Simulation summary

- 3C-SiC in F-43m: r²SCAN r2SCAN gap without the coupling 1.71 eV [observed: band gap 2.3 eV (β, sphalerite, 298 K)]
- ZnBeTe₂ in I-42d, at 300 K: r2SCAN+rVV10 cubic forces at classical thermal displacements percent of harmonic 19, four phonon percent of heat carrying phonons scattering 10, tunnelling percent of conductivity 1
- Tb2MgGa2 in P4/mbm, (100) surface: r²SCAN work function 3.6 eV
- BaIrSn₂ in Cmcm, 193Ir Mössbauer effect: r²SCAN isomer shift against Ir metal (Ir) -0.20 mm/s
- MgLuCu₂ in Fm-3m: WC density of states within about 0.2 eV of the Fermi level 0.685 states/eV per atom, mean Fermi velocity 5.353 10⁵ m/s
- Ni₂InAs in Pbcm: r²SCAN colour CIELAB (L*) 79, colour CIELAB (a*) 2, colour CIELAB (b*) 6, colour CIELAB (C*) 6
- Ti₃₃.₃₃O₆₆.₆₇ glass (at.%), Pb_Ti defect: HSE (remark: this method missed its lab check; a learned potential made the glass) standard deviation over sites of the vertical level above valence band (charge +1 to 0) 0.09 eV, standard deviation over sites of the vertical level above valence band (charge 0 to -1) 0.17 eV, standard deviation over sites of the vertical level above valence band (charge -1 to 0) 0.38 eV, standard deviation over sites of the vertical level above valence band (charge -1 to -2) 0.41 eV, standard deviation over sites of the vertical level above valence band (charge -2 to -1) 0.10 eV
- Ir₇Zn₄As₆ in Im-3m: r²SCAN formation energy -0.2 eV per atom
- α-AlF₃: r²SCAN strongest infrared line 651 cm-1, strongest infrared line's intensity 514 km/mol, total infrared intensity 1474 km/mol, highest polar longitudinal frequency 805 cm-1
- YInTe₂ in C2/m: r2SCAN+rVV10 energy above hull 50 meV/atom, cohesive energy 4.11 eV/atom, density 5.53 g/cm³, formation energy with spin-orbit coupling -1.103 eV/atom
- Mg₂GaPN₄ in Pmn2₁, Gaᵢ defect: HSE (remark: further charges may be stable) transition level above valence band (+1/0) 3.99 eV, transition level below conduction band (+1/0) 0.06 eV
- Ba₅(AsO₄)₃Cl apatite: r2SCAN shifted to the HSE06 gap refractive index at long wavelengths 1.74, electronic permittivity 3.04, refractive index at 589 nm 1.76, birefringence at long wavelengths 0.006, birefringence at 589 nm 0.007, Abbe number 54 [observed: refractive index 1.88 (at 589 nm, in the basal plane)]